DFT results

r2SCAN gives KCO2N3 (#14) (remark: without LO-TO splitting) a highest-frequency Γ mode without LO–TO splitting of 2241 cm-1.

r2SCAN gives the (2 1 7) face of Fe3Co4 (#139) (slab: large) a meta-GGA (r2SCAN) adsorption energy for *F of -1.469 eV.

PBE0 gives La substituting for Sc (site 2 of 2) in YScO3 (R3) (1 in 8) a computed maximum bandgap in the neighbourhood of the Fermi energy of 6.729 eV and a computed HOMO-LUMO energy gap ΔEHL of 6.729 eV. Experiment gives YScO3 (amorphous) a band gap of 6.0 eV (film).

r2SCAN predicts that HfTaAl6 (#123) has a ρ of 6.64 g/cm^3, a decomposition energy ΔEd (compound minus competing phases) of 8 meV/atom, an energy of cohesion of 4.88 eV/atom and a density of states at the Fermi level of 0.20 per eV per atom.

r²SCAN+U predicts that RbMo(SO4)2 (P-3) has a mean onsite force constant of the rubidium atoms of 29 N/m, a mean onsite force constant of the molybdenum atoms of 376 N/m, a mean onsite force constant of the sulfur atoms of 1233 N/m and a mean onsite force constant of the oxygen atoms of 370 N/m.

r2SCAN gives MgAu3Zn2 (#123) a V/N of 16.2 Å3/atom.

r2SCAN gives Cu3V(PO4)4 (#6) a C11 of 129 GPa, a C12 of 1.7 GPa, a C13 of 45.2 GPa, a C22 of 157 GPa, a C23 of -1.3 GPa and a C33 of 160 GPa.

r2SCAN gives LiFeAs (P4/nmm) a centroid of the Li-projected phonon DOS of 268 cm-1, a centroid of the Fe-projected phonon DOS of 196 cm-1 and a centroid of the As-projected phonon DOS of 161 cm-1.

r²SCAN+rVV10 gives W (110) (Im-3m)/cubic ZnAl2O4 (110) a d_min (film–substrate) of 2.14 Å and an interface dipole of -0.0361 eV.

r2SCAN gives CrSb2 (Pnnm) a vibrational free energy F_vib at T = 50 K of 27 meV/atom, a vibrational free energy F_vib at T = 100 K of 22 meV/atom, a vibrational free energy F_vib at T = 200 K of 0.0 meV/atom, a vibrational free energy F_vib at T = 298 K of -33 meV/atom, a vibrational free energy F_vib at T = 600 K of -179 meV/atom and a vibrational free energy F_vib at T = 1000 K of -431 meV/atom.

r²SCAN+U gives Li2SrUF8 (I-4) an n-type DOS effective mass of 32 m0, an effective conduction band density of states (300 K) of 4.5e+21 per cm³, an energy separation to the next conduction band of the same spin of 0.24 eV, an absolute energy difference between the majority- and minority-spin conduction band edges of 1.01 eV, a hole DOS mass mdh of 29 m0 and a valence-band effective DOS at room temperature of 3.9e+21 per cm³.

r2SCAN gives LaIr2Zn2B (#123) a mean imaginary part of the interband dielectric function from 800 to 2500 nm of 29.

r2SCAN predicts that NdNiC2 (#38) has a C44 of 126 GPa, a C55 of 93.1 GPa and a C66 of 78.9 GPa.

r²SCAN+SOC predicts that KTl2InBr4 (P2/m) has a computed band gap of 1.97 eV.

r²SCAN+rVV10 shifted to the HSE06 gap gives TlAcI4 (#12) a refractive index n (λ → ∞) of 2.07, a high-frequency dielectric constant of 4.27, a n at 589 nm of 2.16, a static electronic birefringence of 0.085, a double refraction for 589 nm light of 0.105 and an Abbe's number of 16.

r2SCAN gives Sn3SeTe2 (#15) (biaxially strained by -0.8% in the (001) plane) a cell parameter a of 7.570 Å, a unit-cell parameter b of 13.23 Å, a c lattice constant of 7.723 Å, a ρ of 6.281 g/cm^3, a mean nearest-neighbour distance of 3.051 Å and a d_min(Sn–first shell) of 3.005 Å.

r²SCAN+rVV10 gives indium monoselenide (InSe) (#12) (at a temperature of 300 K) a lattice thermal conductivity κL of 3.6 W/m·K, an isotopically pure lattice thermal conductivity of 3.6 W/m·K, a κ_lat (grain size 100 nm) of 2.4 W/m·K, a phonon thermal diffusivity Dph of 2.7 mm²/s, a CV per unit volume of 1.34 MJ/(m³ K) and an anharmonic phonon line width in % of frequency (heat-capacity-weighted average) of 2.5. Experiment gives InSe (γ, R3m) a thermal conductivity of 8.5 W/(m K) (in the basal plane).

r²SCAN+rVV10 predicts that Si-Te-As glass (30 at.% Te and 20 at.% As, balance Si) (remark: a learned potential made the glass) has a mass density of 3.99 g/cm^3.

PET-OMat-S (machine-learned potential) gives SnSi6C7 (#44) a bulk modulus K of 190 GPa.

HSE06 gives W2TeSe3 (#64) a computed band gap of 1.45 eV.

PBEsol predicts that CrFeCoRu (#119) (3/3 superlattice) (remark: doubtful) has a N(E) within ~0.4 eV of EF of 1.219 states/eV per atom, a spin polarization near the Fermi level of -6.48 % and a maximum local spin moment of 1.640 μ_B.

r²SCAN+U+rVV10 gives YbCo(OH)2Cl2 (#6) a DOS(EF) (with SOC) of 0.83 per eV per atom.

r2SCAN gives BaCa2Ti2H14 (#139) an electron Fröhlich coupling constant of 1.99, an Eb (electron polaron) of 128 meV and a polaron-renormalized electron effective mass of 1.6 m0.

r²SCAN + spin-orbit coupling predicts that p-type transport in BaMg5Sb4 (#164) (remark: The undoped crystal's own electrons and holes change the coefficient by 10 μV/K or more up to 10¹⁸ per cm³ at 600 K and up to 10¹⁹ at 900 K, and the second set's often at heavier doping and lower temperature too. Those values, of which some even have their sign reversed, hang on the gap, and on giving electrons and holes the same relaxation time. r2SCAN usually makes a gap too narrow. HSE06 gives these bands a gap of 0.65 eV) has a largest ratio of power factor to scattering time at room temperature with a thermopower of at least 100 μV/K in magnitude of 2.7 ×10¹⁰ W/(m K² s).

r2SCAN gives Ba2SrIn (P4/mmm) an energy of cohesion of 2.36 eV/atom and a ρ of 3.94 g/cm^3.

r²SCAN+rVV10 gives orthorhombic LaYO3 (100)/cubic Ca3BiN (110) a work of interfacial separation of 0.779 J/m^2, a d_min (film–substrate) of 2.23 Å and an interface dipole of 0.410 eV.

r2SCAN predicts that Sc2HfGa5 (#107) has a bulk modulus K of 96 GPa.

r²SCAN+rVV10 with HSE06 band edges predicts that R-3m RbTbSe2(0001) on P63/mmc BN(0001) (remark: 4f levels left out) has a VBO (film − the substrate) of 4.38 eV and a CBO (film − the substrate) of 1.40 eV.

r2SCAN gives TaNb6Rh2 (C2/m) a formation enthalpy of -0.23 eV/atom.

r²SCAN+rVV10 with HSE06 band edges gives SiC (110) (F-43m) on orthorhombic Si2N2O (110) a VBO (film − the substrate) of 1.42 eV and a CBO (film − the substrate) of -3.01 eV.

HSE06 predicts that Ca3Zn3Te2O12 (#230) has a computed band gap of 4.23 eV.

r²SCAN+U gives Sr2NpO4 (Pbam) a magnetic polarization J of 0.31 T.